DFT results

r²SCAN+rVV10 gives ScTeS (space group Cmcm) an elastic constant (C11) of 89.6 GPa, an elastic constant (C12) of 30.1 GPa, an elastic constant (C13) of 27.1 GPa, an elastic constant (C22) of 79.8 GPa, an elastic constant (C23) of 25.8 GPa and an elastic constant (C33) of 154 GPa.

phonons alone in r²SCAN, at 300 K gives Sc₂SiBSe (space group P6̄m2) (spin-orbit: if heavy) a phonon-limited resistivity at 300 K in r2SCAN, with any correction for spin-orbit coupling of 19.79 μΩ cm and a mean free path of electrons at 300 K in r2SCAN, with any correction for spin-orbit coupling of 9.0 nm.

r²SCAN shifted to the HSE06 gap + SOC predicts that InBiTl₂Cl₆ (space group R3) has a refractive index at long wavelengths of 2.22, an electronic permittivity of 4.91, a refractive index at 589 nm of 2.53, a birefringence at long wavelengths of 0.008, a birefringence at 589 nm of 0.003 and an onset of direct absorption at 1 per μm of 2.15 eV.

r²SCAN+rVV10 gives a-Hf₀.₅₁La₀.₃₇Ti₀.₁₂Ox (remark: a learned potential made the glass) a density of 7.50 g/cm³.

r²SCAN+rVV10 gives NpIn₂KCl₆ (space group R3) a calculated band gap of 1.91 eV.

HISS+SOC predicts that Mg2PbZnSe4 (space group I-42m) (on the lattice of Mg2HgZnSe4) (remark: without LO-TO splitting) has a highest zone-center phonon of 312 cm-1.

DFT-r2SCAN predicts that RuAsTe (space group P2₁/c) has a mean phonon frequency (Ru) of 210 cm-1, a mean phonon frequency (As) of 207 cm-1 and a mean phonon frequency (Te) of 152 cm-1.

r²SCAN+rVV10 with HSE06 band edges gives Fd-3m MgRh2O4(100) on P4/nmm BaHfN2(001) a valence offset (film less substrate) of -0.953 eV and a conduction offset (film less substrate) of 0.0222 eV.

r²SCAN+rVV10 predicts that GaCd₂AgSe₂S₂ (space group Pm) has an electrons per atom (filled shells, Ag 4d) of 9.8, a band centre from the Fermi level (filled shells, Ag 4d) of -3.52 eV, an electrons per atom (filled shells, Cd 4d) of 10, a band centre from the Fermi level (filled shells, Cd 4d) of -8.97 eV, an electrons per atom (filled shells, Ga 4s) of 1.0 and a band centre from the Fermi level (filled shells, Ga 4s) of -8.49 eV.

crystal optics for second-harmonic generation (r²SCAN's bands, shifted to HSE06's gap) gives Rb₃TaO₈ (space group I4̄2m) a shortest phase-matched harmonic of 637 nm and a birefringence at 1064 nm of 0.010.

DFT-r2SCAN predicts that TiNiRuRh (space group Pmmm) has a resistivity times mean free path along worst axis of 8.42 ×10⁻¹⁶ Ω m².

DFT-r2SCAN gives HfTiMoRh (space group F-43m) a states at the Fermi level per eV per atom of its element (Hf 5d) of 0.41, a states at the Fermi level per eV per atom of its element (Ti 3d) of 0.69, a states at the Fermi level per eV per atom of its element (Mo 4d) of 1.06 and a states at the Fermi level per eV per atom of its element (Rh 4d) of 0.41.